DFT results

r2SCAN+rVV10 gives CuAlSnSe₄ (space group I4̄) (for T = 300 K) a phonon thermal conductivity of 5.1 W/(m·K), a phonon thermal conductivity of the isotopically pure crystal of 5.2 W/(m·K), a lattice thermal conductivity at a grain size of 100 nm of 2.5 W/(m·K), a thermal diffusivity due to phonons of 3.2 mm²/s, a heat capacity at constant volume (Cv) of 1.58 MJ/(m³ K) and a Cv-weighted anharmonic phonon linewidth as % of frequency of 1.3.
WC gives AgIn4 (space group I41/a) (remark: doubtful: it includes the strain energy of another functional's geometry) an enthalpy of formation of 0.0 eV atom⁻¹.
DFT (r2SCAN) gives Ti₄Nb₂Ga₃C₃ (space group C2/c) a 4p orbital population per Ga atom (occupied states) of 2.2, a gallium 4p band centre (filled states only, Fermi level at zero) of -2.67 eV, a 2p orbital population per C atom (occupied states) of 3.3 and a carbon 2p band centre (filled states only, Fermi level at zero) of -3.92 eV.
DFT (r2SCAN) gives CuGeON (space group Pmc2₁) an optical permittivity ε_opt of 5.14, an ε_ionic of 2.99, a RI of 2.27, a linear birefringence of 0.292, a below-gap reflectance of 0.150 and an αel of 7.30 Å³ per formula unit.
PBEsol+DMFT gives NbFeSb (space group P63mc) a largest screened d-shell local moment in the paramagnetic phase of 0.090 Bohr magnetons and a maximum instantaneous local moment of a d shell of 1.733 Bohr magnetons.
HISS gives LiYSTe (space group P3m1) a lowest optical-branch frequency at the BZ center (negative for an imaginary mode) of 102.5 cm^-1.
hybrid DFT (HSE06) predicts that SrPtAl (space group P6̄2m) has a lowest optical-branch frequency at the BZ center (negative for an imaginary mode) of 45.63 cm^-1.
hybrid DFT (HSE06) gives W₂CrMo₃ (space group Amm2) a volume per atom of 15 Å³/atom.
r2SCAN + SOC predicts that C₁₂H₁₆Cu₂N₈ (space group Fdd2) has a r2SCAN-calculated gap including spin-orbit effects of 2.87 eV.
r2SCAN + SOC gives V2FeRuAs2 (space group Pm) a r2SCAN-calculated gap including spin-orbit effects of 0.40 eV.
DFT (r2SCAN) gives NbNiRuGa (space group I4̄m2) a volume per atom of 14 Å³/atom.
DFT (r2SCAN) gives Hf₄ZnSnN₂ (space group P6̄m2) a Vzz(Zn) of -11.1 ×10²¹ V/m², an EFG asymmetry (Zn) of 0.00, a magnitude of the Zn quadrupole coupling constant of 32.8 MHz, a highest nuclear quadrupole resonance frequency of zinc of 9.84 MHz, a Vzz(Sn) of -23.8 ×10²¹ V/m² and an EFG asymmetry (Sn) of 0.00.
vdW-DF-cx gives AgGaTe2 (space group R3m) (on the lattice of AgInTe2) a lowest optical-branch frequency at the BZ center (negative for an imaginary mode) of 34.40 cm^-1.
r2SCAN+rVV10 predicts that SrEuAu₂Sb₂ (space group P3̄m1) has an antimony 5s band centre (filled states only, Fermi level at zero) of -10.14 eV, a 5p orbital population per Sb atom (occupied states) of 4.1 and an antimony 5p band centre (filled states only, Fermi level at zero) of -3.22 eV.
DFT-LDA gives Zn₂SO₄ (space group P2/c) a calculated minimum direct energy gap of 3.207 eV.
DFT (r2SCAN) predicts that YFe₂Ni (space group R3̄m) has a calculated energy band gap of 0.0 eV.
DFT (r2SCAN) predicts that Rb₂GeF₄ (space group Cmcm) has a CBM effective mass of 1.10 m0.
r2SCAN with HSE06 band edges predicts that Cl on O's site in In2Ti2O7 (space group C2/m) (site 8j at 0.23 0.17 0.21) (remark: further charges may be stable) has a zero-phonon line for hole capture in charge state 0 of 3.79 eV, a relaxation energy for hole capture in charge state 0 of 0.80 eV, a mean energy of the phonons coupled to hole capture by a centre of charge 0 of 90 meV, a lower-bound estimate of the Huang–Rhys parameter S for hole trapping in charge state 0 of 8.9, a classical activation energy for non-radiative capture of a hole by the defect with charge 0 of 2.81 eV and a PL peak position for radiative hole capture by the 0 charge state of 2.99 eV.
r2SCAN+rVV10 gives Cs₅(AsO₄)F₂ (space group Amm2) a density-of-states mass of conduction electrons of 0.52 m0, an effective density of states in the conduction band at room temperature of 9.4e+18 cm⁻³, an energy difference between the first and second conduction bands of 1.12 eV, a mh of 3.6 m0, a m*_DOS,h of 10 m0 and an effective DOS Nv (T = 300 K) of 8.1e+20 cm⁻³.
r2SCAN shifted to the HSE06 gap gives RbHgScF6 (space group P312) a refractive index in the long-wavelength limit of 1.47, an optical permittivity ε_opt of 2.15, a refractive index at a wavelength of 589 nm of 1.48, an optical birefringence (λ → ∞) of 0.036, a birefringence value (Δn) at λ = 589 nm of 0.039 and a V-number of 58.
r2SCAN+rVV10 with HSE06 band edges predicts that P6₃/mmc Zr (0001) on a F4̄3m BAs (111)B substrate, lattice match 2 (remark: this method failed a lab check: a barrier's change between two metals on one substrate) has an Ec − EF at the interface of 1.05 eV and an EF − Ev at the interface of 0.702 eV.
DFT (r2SCAN) predicts that TaFeAl (space group Amm2) has a Fermi-level DOS including spin-orbit effects of 0.51 per eV per atom and a spin-orbit-corrected cohesive energy E_coh of 5.55 eV atom⁻¹.
DFT (r2SCAN) predicts that MgZnCd₂Te₄ (space group Cm) (biaxial ε∥ = -1.5%, (010) plane) has a lowest optical-branch frequency at the BZ center (negative for an imaginary mode) of 30.17 cm^-1, a ⟨ε∞⟩ of 6.849 and a n∞ (orientational average) of 2.617.
r2SCAN+rVV10 predicts that C₂₄H₃₂Br₆N₄Pb (space group P1̄) has a 6p orbital population per Pb atom (occupied states) of 1.2, an occupied Pb 6p band center relative to the valence band maximum of -2.35 eV, a 2p orbital population per C atom (occupied states) of 2.8, an occupied C 2p band center relative to the valence band maximum of -5.20 eV, a 4p orbital population per Br atom (occupied states) of 5.6 and an occupied Br 4p band center relative to the valence band maximum of -1.43 eV.